With DFT-r2SCAN, we obtain for rhombohedral La6O8Se (#148) a CV,m at 50 K of 81 J/(mol K), a CV,m at 100 K of 182 J/(mol K), a CV,m at 200 K of 288 J/(mol K), a CV,m at 298 K of 328 J/(mol K), a CV,m at 600 K of 362 J/(mol K) and a CV,m at 1000 K of 369 J/(mol K).

With r2SCAN+rVV10, we obtain for trigonal Mn2PS6 (#162) a CV,m at 50 K of 21.6 J/(mol K), a CV,m at 100 K of 81.0 J/(mol K), a CV,m at 200 K of 163.8 J/(mol K), a CV,m at 298 K of 193.5 J/(mol K), a CV,m at 600 K of 216.0 J/(mol K) and a CV,m at 1000 K of 221.4 J/(mol K).

Calculations on monoclinic AgGeF5 (#15) with DFT-r2SCAN yield a CV,m at 50 K of 41.3 J/(mol K), a CV,m at 100 K of 77.0 J/(mol K), a CV,m at 200 K of 121.1 J/(mol K), a CV,m at 298 K of 143.5 J/(mol K), a CV,m at 600 K of 165.2 J/(mol K) and a CV,m at 1000 K of 170.8 J/(mol K).

Calculations on Y5Nb2O12 (C2/m) with DFT-r2SCAN yield a CV,m at 50 K of 48 J/(mol K), a CV,m at 100 K of 148 J/(mol K), a CV,m at 200 K of 300 J/(mol K), a CV,m at 298 K of 374 J/(mol K), a CV,m at 600 K of 445 J/(mol K) and a CV,m at 1000 K of 462 J/(mol K).

With r2SCAN+U+rVV10, we obtain for hexagonal RbVBr3 (#185) a CV,m at 50 K of 64.0 J/(mol K), a CV,m at 100 K of 97.5 J/(mol K), a CV,m at 200 K of 116.0 J/(mol K), a CV,m at 298 K of 120.5 J/(mol K), a CV,m at 600 K of 123.5 J/(mol K) and a CV,m at 1000 K of 124.5 J/(mol K).

With r2SCAN+rVV10, we obtain for monoclinic CdSnSbAs (#9) a CV,m at 50 K of 43.6 J/(mol K), a CV,m at 100 K of 73.6 J/(mol K), a CV,m at 200 K of 91.6 J/(mol K), a CV,m at 298 K of 96.0 J/(mol K), a CV,m at 600 K of 98.8 J/(mol K) and a CV,m at 1000 K of 99.6 J/(mol K).

With r2SCAN+rVV10, we obtain for tetragonal Sr2Ca2SbAsO (#107) a CV,m at 50 K of 57.4 J/(mol K), a CV,m at 100 K of 113.4 J/(mol K), a CV,m at 200 K of 151.9 J/(mol K), a CV,m at 298 K of 163.1 J/(mol K), a CV,m at 600 K of 171.5 J/(mol K) and a CV,m at 1000 K of 173.6 J/(mol K).

Calculations on Mn3TiSe6 (R3) with DFT-r2SCAN yield a CV,m at 50 K of 89 J/(mol K), a CV,m at 100 K of 177 J/(mol K), a CV,m at 200 K of 227 J/(mol K), a CV,m at 298 K of 239 J/(mol K), a CV,m at 600 K of 247 J/(mol K) and a CV,m at 1000 K of 248 J/(mol K).

With DFT-r2SCAN, we obtain for tetragonal Sr4Cu2WMoO12 (#83) a CV,m at 50 K of 84 J/(mol K), a CV,m at 100 K of 200 J/(mol K), a CV,m at 200 K of 336 J/(mol K), a CV,m at 298 K of 402 J/(mol K), a CV,m at 600 K of 468 J/(mol K) and a CV,m at 1000 K of 488 J/(mol K).

With r2SCAN+U, we obtain for rhombohedral MgMoF6 (#148) a CV,m at 50 K of 30.4 J/(mol K), a CV,m at 100 K of 80.0 J/(mol K), a CV,m at 200 K of 138.4 J/(mol K), a CV,m at 298 K of 164.8 J/(mol K), a CV,m at 600 K of 189.6 J/(mol K) and a CV,m at 1000 K of 196.0 J/(mol K).

With r2SCAN+U+rVV10, we obtain for CoMnO4 (Pmc21) a CV,m at 50 K of 7.8 J/(mol K), a CV,m at 100 K of 25.2 J/(mol K), a CV,m at 200 K of 70.2 J/(mol K), a CV,m at 298 K of 101.4 J/(mol K), a CV,m at 600 K of 135.0 J/(mol K) and a CV,m at 1000 K of 144.0 J/(mol K).

Calculations on rhombohedral Ni2PdTiO6 (#146) with r2SCAN+U yield a CV,m at 50 K of 15 J/(mol K), a CV,m at 100 K of 63 J/(mol K), a CV,m at 200 K of 146 J/(mol K), a CV,m at 298 K of 189 J/(mol K), a CV,m at 600 K of 231 J/(mol K) and a CV,m at 1000 K of 243 J/(mol K).

With r2SCAN+rVV10, we obtain for orthorhombic CsLa2CuTeS3 (#63) a CV,m at 50 K of 83.2 J/(mol K), a CV,m at 100 K of 140.8 J/(mol K), a CV,m at 200 K of 180.0 J/(mol K), a CV,m at 298 K of 189.6 J/(mol K), a CV,m at 600 K of 196.8 J/(mol K) and a CV,m at 1000 K of 198.4 J/(mol K).

With r2SCAN+rVV10, we obtain for monoclinic PtH2Cl6 (#15) a CV,m at 50 K of 67.5 J/(mol K), a CV,m at 100 K of 119.7 J/(mol K), a CV,m at 200 K of 170.1 J/(mol K), a CV,m at 298 K of 189.0 J/(mol K), a CV,m at 600 K of 203.4 J/(mol K) and a CV,m at 1000 K of 211.5 J/(mol K).

With DFT-r2SCAN, we obtain for hexagonal La3WO6Cl3 (#176) a CV,m at 50 K of 60 J/(mol K), a CV,m at 100 K of 142 J/(mol K), a CV,m at 200 K of 228 J/(mol K), a CV,m at 298 K of 268 J/(mol K), a CV,m at 600 K of 307 J/(mol K) and a CV,m at 1000 K of 317 J/(mol K).

With DFT-r2SCAN, we obtain for hexagonal SrZrSi3O9 (#188) a CV,m at 50 K of 36 J/(mol K), a CV,m at 100 K of 94 J/(mol K), a CV,m at 200 K of 178 J/(mol K), a CV,m at 298 K of 230 J/(mol K), a CV,m at 600 K of 304 J/(mol K) and a CV,m at 1000 K of 330 J/(mol K).

Calculations on triclinic AgNi(SO4)2 (#2) with r2SCAN+U yield a CV,m at 50 K of 43 J/(mol K), a CV,m at 100 K of 94 J/(mol K), a CV,m at 200 K of 158 J/(mol K), a CV,m at 298 K of 199 J/(mol K), a CV,m at 600 K of 259 J/(mol K) and a CV,m at 1000 K of 282 J/(mol K).

With DFT-r2SCAN, we obtain for rhombohedral Ti2Ru3Sb2 (#160) a CV,m at 50 K of 32.2 J/(mol K), a CV,m at 100 K of 96.6 J/(mol K), a CV,m at 200 K of 147.7 J/(mol K), a CV,m at 298 K of 161.7 J/(mol K), a CV,m at 600 K of 171.5 J/(mol K) and a CV,m at 1000 K of 173.6 J/(mol K).

With DFT-r2SCAN, we obtain for rhombohedral Ba2PrSbO6 (#148) a CV,m at 50 K of 56 J/(mol K), a CV,m at 100 K of 114 J/(mol K), a CV,m at 200 K of 177 J/(mol K), a CV,m at 298 K of 207 J/(mol K), a CV,m at 600 K of 236 J/(mol K) and a CV,m at 1000 K of 244 J/(mol K).

With DFT-r2SCAN, we obtain for BaCu2S2 (Pnma) a CV,m at 50 K of 46.0 J/(mol K), a CV,m at 100 K of 84.5 J/(mol K), a CV,m at 200 K of 111.0 J/(mol K), a CV,m at 298 K of 118.0 J/(mol K), a CV,m at 600 K of 123.0 J/(mol K) and a CV,m at 1000 K of 124.0 J/(mol K).

Calculations on orthorhombic Ca2BiMnO6 (#36) with r2SCAN+U yield a CV,m at 50 K of 38 J/(mol K), a CV,m at 100 K of 93 J/(mol K), a CV,m at 200 K of 163 J/(mol K), a CV,m at 298 K of 197 J/(mol K), a CV,m at 600 K of 233 J/(mol K) and a CV,m at 1000 K of 243 J/(mol K).

With r2SCAN+rVV10, we obtain for rhombohedral HfSe2 (hafnium(IV) selenide) (#166) a CV,m at 50 K of 26.7 J/(mol K), a CV,m at 100 K of 53.1 J/(mol K), a CV,m at 200 K of 68.1 J/(mol K), a CV,m at 298 K of 71.7 J/(mol K), a CV,m at 600 K of 74.1 J/(mol K) and a CV,m at 1000 K of 74.4 J/(mol K).

With r2SCAN+rVV10, we obtain for trigonal Bi2SbSe3 (#164) a CV,m at 50 K of 79.2 J/(mol K), a CV,m at 100 K of 123.0 J/(mol K), a CV,m at 200 K of 142.2 J/(mol K), a CV,m at 298 K of 146.4 J/(mol K), a CV,m at 600 K of 148.8 J/(mol K) and a CV,m at 1000 K of 149.4 J/(mol K).

With r2SCAN+rVV10, we obtain for tetragonal Ag2MgSnSe4 (#82) a CV,m at 50 K of 86.4 J/(mol K), a CV,m at 100 K of 141.6 J/(mol K), a CV,m at 200 K of 180.0 J/(mol K), a CV,m at 298 K of 189.6 J/(mol K), a CV,m at 600 K of 196.8 J/(mol K) and a CV,m at 1000 K of 198.4 J/(mol K).